Simulation summary

compound; symmetry; theory; remark; result
Ba3NbAs3O; Pnma, no. 62; r2SCAN+rVV10; -; "distance to the convex hull 0.0 meV per atom; cohesive energy per atom 4.88 eV/atom; ρ_calc 4.89 g/cm³"
Na4VO4; P-1; r2SCAN+U; -; "distance to the convex hull 0.0 meV per atom; ρ_calc 2.81 g/cm³"
TiTcCoGe; F-43m; DFT (r2SCAN); -; "distance to the convex hull 69 meV per atom; cohesive energy per atom 5.34 eV/atom; ρ_calc 8.78 g/cm³"
CsReCl4; Ama2; r2SCAN+rVV10; -; "distance to the convex hull 56 meV per atom; cohesive energy per atom 3.77 eV/atom; ρ_calc 4.42 g/cm³; formation energy E_f calculated with spin–orbit coupling (SOC) -1.426 eV/atom"
Li2GdDyF8; I-4, no. 82; DFT (r2SCAN); 4f levels left out; "distance to the convex hull 2 meV per atom; ρ_calc 5.55 g/cm³; net moment μ_net not counting the dysprosium 4f electrons 7 μB per formula unit"
Cu2NiF6; C2/m; r2SCAN+U; -; "distance to the convex hull 40 meV per atom; ρ_calc 4.96 g/cm³"
Rb4BiPa3O12; Im-3m, no. 229; DFT (r2SCAN); -; "distance to the convex hull 5 meV per atom; cohesive energy per atom 5.76 eV/atom; ρ_calc 7.29 g/cm³; formation energy E_f calculated with spin–orbit coupling (SOC) -2.831 eV/atom"
Ta2VF12; P-1; r2SCAN+U+rVV10; -; "distance to the convex hull 0.0 meV per atom; ρ_calc 5.30 g/cm³; formation energy E_f calculated with spin–orbit coupling (SOC) -3.406 eV/atom"
CmCl5; P-1, no. 2; r2SCAN+rVV10; -; "distance to the convex hull 88 meV per atom; cohesive energy per atom 3.52 eV/atom; ρ_calc 4.00 g/cm³; net magnetisation 0.00 μB per formula unit; formation energy E_f calculated with spin–orbit coupling (SOC) -1.721 eV/atom"
K2NaHTe; P4/mmm; r2SCAN+rVV10; -; "distance to the convex hull 46 meV per atom; cohesive energy per atom 2.38 eV/atom; ρ_calc 2.82 g/cm³; formation energy E_f calculated with spin–orbit coupling (SOC) -0.814 eV/atom"
HgGa2Br8; C2/m, no. 12; r2SCAN+rVV10; -; "distance to the convex hull 8 meV per atom; cohesive energy per atom 2.50 eV/atom; ρ_calc 4.66 g/cm³; formation energy E_f calculated with spin–orbit coupling (SOC) -0.804 eV/atom"
LiRa2AlS4; P21/m; r2SCAN+rVV10; -; "distance to the convex hull 0.0 meV per atom; cohesive energy per atom 4.57 eV/atom; ρ_calc 4.91 g/cm³; formation energy E_f calculated with spin–orbit coupling (SOC) -1.941 eV/atom"
CuSc5S8; F-43m, no. 216; DFT (r2SCAN); -; "distance to the convex hull 40 meV per atom; cohesive energy per atom 5.36 eV/atom; ρ_calc 3.06 g/cm³"
Ba2Ni2ClF7; P21/m; r2SCAN+U; -; "distance to the convex hull 0.0 meV per atom; ρ_calc 5.00 g/cm³"
RbMnPdCl6; Cm, no. 8; r2SCAN+U+rVV10; -; "distance to the convex hull 35 meV per atom; ρ_calc 3.45 g/cm³"
cubic perovskite CsEuCl3; -; r2SCAN+rVV10; -; "distance to the convex hull 17 meV per atom; cohesive energy per atom 4.04 eV/atom; ρ_calc 3.74 g/cm³"